compound & symmetry & system & method & mean isomer shift against InSb [mm/s] \\
\hline
CaZnSb$_2$ & Pnma & recoil-free γ-ray resonance absorption by antimony-121 & r²SCAN+rVV10 & -0.28 \\